## chalcopyrite CuBSe2 in I-42d, interstitial H, in the growth that favours it most
r2SCAN with HSE06 band edges results
defect formation energy with E_F halfway between the VBM and CBM: 1.35 eV

## monoclinic Cl1 H2 O6 Rb1 Se2 Zn1 in P2/c, #13, H vacancy defect (Vac_H), at the defect's most favorable μ limit
r2SCAN with HSE06 band edges results
remark: further charges may be stable
defect formation energy with E_F halfway between the VBM and CBM: 0.24 eV